Computed values

Within r2SCAN, an AlCa/a-HfSiO4 gate stack (remark: a learned potential made the glass) is found to have a work function of the parted electrode of 2.71 eV and a unrelaxed work of separation of 2.08 J/m². Within r2SCAN, a HfV/a-HfO2 gate stack (remark: a learned potential made the glass) is found to have a work function of the parted electrode of 3.627 eV and a unrelaxed work of separation of 3.829 J/m². Within r2SCAN, crystalline Pd3Ir on amorphous HfSiO4 (remark: a learned potential made the glass) is found to have a work function of the parted electrode of 5.184 eV and a unrelaxed work of separation of 0.722 J/m². a crystalline ScTaN2/a-ZrO2 gate stack was studied in r2SCAN (remark: a learned potential made the glass), where its work function of the parted electrode equals 2.477 eV and its unrelaxed work of separation equals 2.431 J/m². CaHf on amorphous HfO2 was studied in r2SCAN (remark: a learned potential made the glass), where its work function of the parted electrode equals 2.923 eV and its unrelaxed work of separation equals 3.174 J/m². a crystalline Ta3AlN4/a-ZrO2 gate stack, with 4.5 interfacial O atoms per nm² was studied in r2SCAN (remark: a learned potential made the glass), where its work function of the parted electrode equals 5.926 eV. a crystalline NiRe/a-ZrO2 gate stack, with 7 interfacial O atoms per nm² was studied in r2SCAN (remark: a learned potential made the glass), where its work function of the parted electrode equals 6.098 eV and its unrelaxed work of separation equals 2.722 J/m². a crystalline NbN/a-HfSiO4 gate stack, with 7 interfacial O atoms per nm² was studied in r2SCAN (remark: a learned potential made the glass), where its work function of the parted electrode equals 6.161 eV. Within r2SCAN, a Bi3Fe/a-HfO2 gate stack (remark: a learned potential made the glass) is found to have a work function of the parted electrode of 4.054 eV and a unrelaxed work of separation of 0.191 J/m². an Ir3Ti/a-ZrO2 gate stack was studied in r2SCAN (remark: a learned potential made the glass), where its work function of the parted electrode equals 4.354 eV and its unrelaxed work of separation equals 2.540 J/m². Within r2SCAN, a largely disordered Ni3Ca/a-HfO2 gate stack (remark: a learned potential made the glass) is found to have a work function of the parted electrode of 2.928 eV and a unrelaxed work of separation of 3.425 J/m². crystalline Ta3MoN4 on amorphous Al2O3 with 4.5 O/nm² between them was studied in r2SCAN (remark: a learned potential made the glass), where its work function of the parted electrode equals 6.058 eV. Within r2SCAN, a crystalline Mo3Ni/a-Al2O3 gate stack, with 7 interfacial O atoms per nm² (remark: a learned potential made the glass) is found to have a work function of the parted electrode of 5.198 eV and a unrelaxed work of separation of 1.471 J/m². a crystalline Mo3AlN4/a-Al2O3 gate stack, with 2 interfacial O atoms per nm² was studied in r2SCAN (remark: a learned potential made the glass), where its work function of the parted electrode equals 4.794 eV and its unrelaxed work of separation equals 2.945 J/m². VSi3 on amorphous ZrO2 was studied in r2SCAN (remark: a learned potential made the glass), where its work function of the parted electrode equals 4.536 eV and its unrelaxed work of separation equals 1.730 J/m². Within r2SCAN, a TaSi3/a-HfO2 gate stack (remark: a learned potential made the glass) is found to have a work function of the parted electrode of 4.574 eV and a unrelaxed work of separation of 1.806 J/m². a largely disordered La3Ru/a-HfO2 gate stack, with 4.5 interfacial O atoms per nm² was studied in r2SCAN (remark: a learned potential made the glass), where its work function of the parted electrode equals 2.742 eV. Within r2SCAN, a Pd/a-HfO2 gate stack (remark: a learned potential made the glass) is found to have a work function of the parted electrode of 4.92 eV and a unrelaxed work of separation of 1.27 J/m². an Y3Nb/a-HfO2 gate stack was studied in r2SCAN (remark: a learned potential made the glass), where its work function of the parted electrode equals 2.986 eV. a largely disordered AgNi/a-HfO2 gate stack was studied in r2SCAN (remark: a learned potential made the glass), where its work function of the parted electrode equals 4.374 eV and its unrelaxed work of separation equals 1.184 J/m². a Co3Ir/a-HfO2 gate stack was studied in r2SCAN (remark: a learned potential made the glass), where its work function of the parted electrode equals 4.450 eV and its unrelaxed work of separation equals 2.036 J/m². a crystalline AuPt/a-HfO2 gate stack, with 4.5 interfacial O atoms per nm² was studied in r2SCAN (remark: a learned potential made the glass), where its work function of the parted electrode equals 6.643 eV and its unrelaxed work of separation equals 2.413 J/m².